Crystal  Symmetry  Theory  CIELAB lightness  CIE 1976 a* coordinate  CIELAB b*  C*ab
Zr3IrN  Cmcm  r²SCAN  77  -1  7  7
Ho2Cu2In  P4/mbm  r²SCAN  75  8  1  8
Al5HfSc4  P4/mmm  r²SCAN  76  1  2  3
zincblende HgSe  -  r²SCAN+rVV10  65  -5  3  6
Tl2Rb2Te2S  C2/m  r²SCAN+rVV10  63  18  13  22
Ir4RhNi  P4/mmm  r²SCAN  90  0.00  2  2
Ga2Y4N  I4/mmm  r²SCAN  72  -1  3  3
BaMnRuAs2  I-4m2  r²SCAN  69  3  1  3